DFT results

At the HSE06 hybrid DFT level, BaMnO$_{2}$Se in No. 63 shows a high-frequency relative permittivity of 4.67, an index of refraction of 2.16, a birefringence of 0.191, a R (below E$_{g}$) of 0.135 and an electronic contribution to the polarizability of 13.6 Å³ per formula unit.
According to HSE06 hybrid DFT, ScSe2 in C2/m has a calculated electronic band gap of 0.87 eV.